DFT results

Within r²SCAN+rVV10, CuIrS2 in P21/m, no. 11 is found to have a cell volume of 144.7 Å³ and a number of formula units Z of 2.

HfTa2C3 in Immm, no. 71 was studied in r²SCAN, where its cell volume (12 atoms) equals 138.0 Å³.

Within GGA-PBE, Hf3TiN4 in Pm-3m, no. 221 is found to have a cell volume of 90.65 Å³, a number of atoms in the cell of 8 and a volume per atom of 11.33 Å³.

Within vdW-DF-C09, Ba2LaNbO6 in C2/m, no. 12 is found to have a cell volume (Z = 2) of 319.7 Å³.